DFT results

According to r2SCAN+rVV10 shifted to the HSE06 gap, triclinic InSnS2 in P-1, #2 has a refractive index at 589 nm for light polarized at 30° to b of 3.27, a refractive index (589 nm, 54° from c) of 3.78 and a refractive index (589 nm, 51° from c) of 3.94.
According to r2SCAN+U, trigonal BaCo2F6 in P-31m, #162 has a m_e* (DOS) of 27 m0, an effective density of states at the conduction band edge at 300 K of 3.5e+21 cm^-3, a splitting between the lowest CB and the next like-spin CB of 0.00 eV, an energy offset to the CBM of the other spin channel of 0.34 eV, a hole effective mass of 30 m0 and an effective hole mass for density of states calculations of 15 m0.
According to r²SCAN, tetragonal Ba2Pd4ZnSn3 in P-4m2, #115 has a Pd–Sn nearest-neighbor distance of 2.69 Å, a Pd–Zn nearest-neighbor distance of 2.69 Å and a Ba–Zn nearest-neighbor distance of 3.55 Å.
At the r²SCAN level, Y2Zn2Ga in Cmmm shows a R at λ = 450 nm of 48 %, a R at λ = 550 nm of 44 %, a R at λ = 633 nm of 46 % and a R at λ = 650 nm of 48 %.
According to r²SCAN, orthorhombic titanium diantimonide in Pnma, #62 has a Drude plasma energy ħΩ_p of 1.67 eV, an rms band velocity at the Fermi level of 3.33 ×10⁵ m/s, a product of resistivity and mean free path of 65.3 ×10⁻¹⁶ Ω m², a lowest plasma frequency ω_p of 1.45 eV, a largest principal plasma frequency of 1.85 eV and a ρλ product along the best axis of 48.3 ×10⁻¹⁶ Ω m².
According to r²SCAN, monoclinic La3AsO3 in C2/m, #12 (T = 300 K) has a median mean free path of heat-carrying phonons of 15 nm, a median phonon group velocity (heat-carrying modes) of 2.0 km s⁻¹ and a median τ of heat-carrying phonons of 7.2 ps.
According to r²SCAN, La2YMgCo in P4/mmm has a bulk elastic modulus of 43 GPa.
At the r2SCAN+rVV10 level, the cubic zirconia(110)/cubic zinc telluride (110) interface shows a work of interfacial separation of 0.76 J/m², a minimum distance across the interface d_min of 1.86 Å and an interface dipole Δ of -1.72 eV.